DFT results

compound & space group & case & functional & remark & S at carrier concentration 1e+18 cm⁻³ and T = 300 K [μV K⁻¹] & S at carrier concentration 1e+19 cm⁻³ and T = 300 K [μV K⁻¹] & S at carrier concentration 1e+20 cm⁻³ and T = 300 K [μV K⁻¹] & S at carrier concentration 1e+21 cm⁻³ and T = 300 K [μV K⁻¹] \\
\hline
TaSb2 & C2/m & holes & r2SCAN+SOC & The undoped crystal's own electrons and holes change the coefficient by 10 μV/K or more up to 10²⁰ per cm³ at 300 K, up to 10²¹ at 600 K and up to 10²¹ at 900 K, and the second set's often at heavier doping and lower temperature too. Those values, of which some even have their sign reversed, hang on the overlap, and on giving electrons and holes the same relaxation time. HSE06 gives these bands no gap & -12 & -11 & -4 & 18 \\
tetragonal TlInTe2 & - & hole transport & r2SCAN+SOC & The undoped crystal's own electrons and holes change the coefficient by 10 μV/K or more up to 10¹⁸ per cm³ at 600 K and up to 10¹⁹ at 900 K, and the second set's often at heavier doping and lower temperature too. Those values hang on the gap, and on giving electrons and holes the same relaxation time. r2SCAN usually makes a gap too narrow. HSE06 gives these bands a gap of 0.84 eV & 408 & 216 & 69 & 36 \\
Y2(CN2)3 & R-3c & free carriers (electrons) & r2SCAN+SOC & - & -682 & -484 & -288 & -114 \\
scheelite-type ScVO4 & I41/a & hole transport & r2SCAN+SOC & - & 734 & 536 & 339 & 153 \\
Y2ZnTiO6 & P21/c & hole transport & r2SCAN+SOC & - & 793 & 594 & 397 & 204 \\
spinel ZnGa2O4 & Fd-3m & holes & HSE06+SOC & - & 788 & 590 & 392 & 196 \\